Simulation summary

HSE06 hybrid DFT predicts that the Al_{Sn} defect in GeMg2N4Sn (Pmn21) (remark: further charges may be stable) has a (0/−) acceptor level above the valence band of 0.75 eV and a (0/−) acceptor level below the conduction band of 1.98 eV.
r2SCAN with HSE06 band edges gives the Va_{Na} defect in Suzuki-type CdCl8Na6 (remark: further charges may be stable) a (0/−) acceptor level above the valence band of 1.69 eV and a (0/−) acceptor level below the conduction band of 3.91 eV.
HSE06 hybrid DFT gives a nearest-neighbor F_{i}–O_{i} pair in diamond-cubic germanium (Fd-3m) a (+/−) transition level above the valence band of 0.18 eV and a (+/−) transition level below the conduction band of 0.56 eV.
r2SCAN with HSE06 band edges predicts that the N_{O} defect in scheelite-type calcium selenate (remark: further charges may be stable) has a (3+/2+) triple donor level above the valence band of 1.28 eV, a (3+/2+) triple donor level below the conduction band of 4.49 eV, a (2+/+) double donor level above the valence band of 1.86 eV, a (2+/+) double donor level below the conduction band of 3.92 eV, a (+/0) donor level above the valence band of 2.33 eV and a (+/0) donor level below the conduction band of 3.45 eV.
HSE06 hybrid DFT predicts that Mn on Ge's site in BeCdGe2P4 (I-4) (site 2d at 0 0.5 0.75) has a (0/−) acceptor level above the valence band of 0.77 eV, a (0/−) acceptor level below the conduction band of 0.95 eV, a (−/2−) double acceptor level above the valence band of 1.28 eV and a (−/2−) double acceptor level below the conduction band of 0.44 eV.
r2SCAN with HSE06 band edges gives the Li_{Mg} defect in NaCl-type magnesium selenide (remark: further charges may be stable) a (0/−) acceptor level above the valence band of 0.29 eV and a (0/−) acceptor level below the conduction band of 2.37 eV.
HSE06 hybrid DFT gives N on Se's site in tetradymite-type Bi2Te2Se (R-3m) a (0/−) acceptor level above the valence band of 0.00 eV and a (0/−) acceptor level below the conduction band of 0.71 eV.
r2SCAN with HSE06 band edges gives the F_{O} defect in B2MgO6Sn (R-3) a (+/0) donor level above the valence band of 4.61 eV, a (+/0) donor level below the conduction band of 1.23 eV, a (0/−) acceptor level above the valence band of 4.67 eV and a (0/−) acceptor level below the conduction band of 1.18 eV.